Calculated properties

With DFT (r2SCAN), we obtain for double perovskite Ba$_{2}$CaIrO$_{6}$ (at 600 K) a phononic part of the thermal conductivity of 1.3 W/mK, an isotope-pure lattice thermal conductivity (LTC) of 1.3 W/mK, a κ$_{L}$ at 100 nm grain size of 1.3 W/mK, a phononic thermal diffusivity of 0.51 mm²/s, a heat capacity at constant volume (C$_{v}$) of 2.66 MJ/(m³ K) and a heat-capacity-weighted anharmonic linewidth (% of frequency) of 7.1.
With DFT (r2SCAN), we obtain for tetragonal NbMoCr$_{2}$N$_{2}$ (space group P4mm) an a of 2.982 Å, a length of lattice vector c of 7.306 Å, a crystal density of 8.199 g cm⁻³, a mean nearest-neighbour (NN) spacing of 2.056 Å, a shortest N–neighbor distance in the first coordination shell of 1.975 Å and a longest N–neighbour distance in the first coordination sphere of 2.311 Å.
Calculations on rhombohedral In$_{2}$Al$_{3}$Sb$_{5}$ (space group R3m) with DFT (r2SCAN) yield a lowest optical phonon frequency at Γ (imaginary shown as negative) of 29.31 1/cm, an isotropic average of the lattice thermal conductivity tensor at 300 K of 16.32 W/mK, an in-plane (⊥ c) lattice thermal conductivity at 300 K of 19.24 W/mK and a mean κ$_{lat}$ of the monoisotopic crystal at T = 300 K of 16.57 W/mK.
With r2SCAN+U, we obtain for trigonal Sr$_{3}$Ta$_{2}$MoO$_{9}$ (space group P$\bar{3}$m1) a formation energy per atom of -3.1 eV atom⁻¹.
Calculations on trigonal Cu$_{2}$Al$_{3}$ (space group P$\bar{3}$m1) (-1% uniaxial strain along [11-20]) with TM yield a density of states N(E) averaged over approximately E$_{F}$ ± 0.2 eV of 0.237 states/eV per atom, an energy relative to the unstrained structure of 0.079 meV per atom and a uniaxial stress σ (positive in tension) of -1.065 GPa.
With DFT (r2SCAN), we obtain for monoclinic Ba$_{2}$As$_{2}$O$_{5}$ (space group P2$_{1}$/c) (at 300 K) a cubic anharmonic force as a percentage of the harmonic force at classical thermal displacements of 17, a percentage contribution of four-phonon processes to the scattering of heat-carrying phonons of 17 and a percentage contribution of tunneling to thermal conductivity of 23.
With hybrid DFT (HSE06), we obtain for the O vacancy paired with the O vacancy in α-BeO (remark: v_O–v_O(+4) may not be converged) a metastable (4+/3+) level relative to the valence band maximum of 2.88 eV and a metastable (4+/3+) level's depth below the conduction band minimum of 6.70 eV.
Calculations on trigonal YIn$_{4}$N$_{5}$ (space group P3m1) with DFT (r2SCAN) yield a theoretical electronic band gap of 0.0 eV.
With PET-OMAD-S (machine-learned potential), we obtain for rhombohedral Ca$_{2}$Rh$_{3}$P (space group R$\bar{3}$m) a compression modulus of 128 GPa.
With r2SCAN+D3, we obtain for amorphous Te-As-Sb-Si (31 at.% As, 15 at.% Sb and 13 at.% Si, balance Te) (remark: a learned potential made the glass) an energy of formation (E$_{form}$) of 0.051 eV atom⁻¹.
With DFT (r2SCAN), we obtain for YScO2Te (space group P21/m) (at 300 K) a κ$_{L}$ along a in a single 100 nm grain of 2.7 W/mK, a lattice thermal conductivity along the b axis within a single 100 nm grain of 6.4 W/mK and a κ$_{L}$ along c in a single 100 nm grain of 4.0 W/mK.
With DFT (r2SCAN), we obtain for monoclinic K$_{4}$CuCl$_{5}$ (space group C2/m) a modulus of elasticity in shear of 7 GPa and an elastic modulus of 18 GPa.